Computed values

28.2Ta2O5-51.3GeO2-20.5HfO2 glass (mol%) by r²SCAN with HSE06's shift (remark: a learned potential made the glass) → computed Tauc gap 5.029 eV, refractive index at 633 nm 1.925
a-Ga₂₀Ge₂₈Si₂₁Te₃₁ by r²SCAN with HSE06's shift (remark: a learned potential made the glass; this method failed a lab check: Tauc gap, between like materials) → computed Tauc gap 0.674 eV
a-B₀.₅₈Al₀.₄₂O₁.₅ by r²SCAN with HSE06's shift (remark: a learned potential made the glass) → computed Tauc gap 6.986 eV, refractive index at 633 nm 1.565
a-Hf₀.₇Al₀.₂₄La₀.₀₆O₁.₈₅ by r²SCAN with HSE06's shift (remark: a learned potential made the glass) → computed Tauc gap 5.69 eV, refractive index at 633 nm 2.000
amorphous Ta54Hf46 oxide by r²SCAN with HSE06's shift (remark: a learned potential made the glass) → computed Tauc gap 4.841 eV, refractive index at 633 nm 2.098
a-HfYOxNy (Hf:Y = 52:48, O:N = 57:43) by r²SCAN with HSE06's shift (remark: a learned potential made the glass) → computed Tauc gap 3.419 eV, refractive index at 633 nm 2.344
a-Ge₃₄S₆₆ by r²SCAN with HSE06's shift (remark: a learned potential made the glass; this method failed a lab check: Tauc gap, between like materials) → computed Tauc gap 2.422 eV
a-Al₀.₆₃Zr₀.₃Mg₀.₀₇O₁.₆₁₅ by r²SCAN with HSE06's shift (remark: a learned potential made the glass) → computed Tauc gap 5.49 eV, refractive index at 633 nm 1.861
a-SiMgOxNy (Si:Mg = 64:36, O:N = 37:63) by r²SCAN with HSE06's shift (remark: a learned potential made the glass) → computed Tauc gap 4.703 eV, refractive index at 633 nm 1.864
a-Ge₃₀P₁₀Se₁₇Te₄₃ by r²SCAN with HSE06's shift (remark: a learned potential made the glass; this method failed a lab check: Tauc gap, between like materials) → computed Tauc gap 0.649 eV
a-Ge₂₇S₂₂Se₂₀Si₃₁ by r²SCAN with HSE06's shift (remark: a learned potential made the glass; this method failed a lab check: Tauc gap, between like materials) → computed Tauc gap 1.318 eV
amorphous Nb53Ga33Ti14 oxide by r²SCAN with HSE06's shift (remark: a learned potential made the glass) → computed Tauc gap 4.27 eV, refractive index at 633 nm 2.100